DFT results

r2SCAN meta-GGA run on alpha-tantalum hemicarbide (P-3m1), dilute F_{C} defect (remark: with a chemical potential of -2.09 eV for the replaced atom) finished: enthalpy of solution from the pure element = -0.64 eV
r2SCAN meta-GGA run on Nb5Se4 (I4/m), dilute Al solute (remark: it replaces Se; with a chemical potential of -1.76 eV for the replaced atom) finished: enthalpy of solution from the pure element = -0.03 eV
r2SCAN meta-GGA run on LaIrIn2 (Cmcm), dilute Si solute (remark: it replaces In; with a chemical potential of -0.48 eV for the replaced atom) finished: enthalpy of solution from the pure element = -0.35 eV
r2SCAN meta-GGA run on Yb5Pb3 (P63/mcm), dilute La solute (remark: it replaces Yb; with a chemical potential of -0.55 eV for the replaced atom) finished: enthalpy of solution from the pure element = -0.82 eV
r2SCAN meta-GGA run on Nb3Se4 (P63/m), dilute Al solute (remark: it replaces Nb; with a chemical potential of -0.83 eV for the replaced atom) finished: enthalpy of solution from the pure element = 0.36 eV
r2SCAN meta-GGA run on V5Si3 (I4/mcm), dilute Fe solute (remark: it replaces V; with a chemical potential of -0.82 eV for the replaced atom) finished: enthalpy of solution from the pure element = -0.11 eV
r2SCAN meta-GGA run on rutile-type iridium oxide, dilute N_{O} defect (remark: with a chemical potential of -1.42 eV for the replaced atom) finished: enthalpy of solution from the pure element = 0.50 eV
r²SCAN+rVV10 run on graphite (C) (P63/mmc), dilute As solute (remark: it replaces C) finished: enthalpy of solution from the pure element = 5.44 eV, ΔH_soln (at solute saturation) = 5.44 eV, solute relaxation volume = 9.4 Å³ per solute atom